Computed values

We ran DFT-LDA on a two-dimensional crystal of Ga4TeSeS2 (uniaxially strained by -0.75% along a shortest lattice vector) (remark: doubtful) and found that its IP is 5.6 eV.
When a BaMnPO4F2(12-1) slab (space group P21/c) (outermost layer F, subsurface F (out of OF), O, 2 Mn and O, from the bulk band edges) is calculated with HSE06 hybrid DFT, the surface IP is 7.8 eV.